First-principles data

| Formula | Space group | Case | Functional | Remark | Result |
|---|---|---|---|---|---|
| ZnTiO3 | P-1 | - | r2SCAN | - | softest optical mode frequency at q = 0 (negative if unstable) 93.33 cm^-1; mean high-frequency relative permittivity 3.740; isotropically averaged refractive index n(λ → ∞) 1.934 |
| tetragonal MnCoZn4 | P4/mmm | [100] axis strained uniaxially by -2% | PBEsol | - | softest optical mode frequency at q = 0 (negative if unstable) 84.52 cm^-1 |
| orthorhombic Zn3Cd2In2S8 | F222 | - | HSEsol | - | softest optical mode frequency at q = 0 (negative if unstable) 42.62 cm^-1 |
| rhombohedral C4F6 | R-3m | +3% biaxial (0001) strain at constant perpendicular cell length | rVV10 | - | softest optical mode frequency at q = 0 (negative if unstable) -39.03 cm^-1 |
| tetragonal LISe | I4_1/amd | - | PBEsol | - | softest optical mode frequency at q = 0 (negative if unstable) 39.71 cm^-1 |
| 4H-carborundum | - | shear strain of +3% between the [0001] and [1-100] directions | PBEsol | - | softest optical mode frequency at q = 0 (negative if unstable) 187.4 cm^-1 |
| KBC | P63/mmc | - | PBEsol | - | softest optical mode frequency at q = 0 (negative if unstable) 103.9 cm^-1; strong-absorption onset (α = 10 μm⁻¹) 1.086 eV; R at 589 nm 27.02 %; refractive index at a wavelength of 589 nm 2.152; extinction coefficient k at 589 nm 1.363; refractive index at a wavelength of 193 nm 2.007 |
| BaAs2O4 | R-3m | - | r2SCAN+D3(BJ) | doubtful: two programs disagree under rVV10 | softest optical mode frequency at q = 0 (negative if unstable) -144.5 cm^-1 |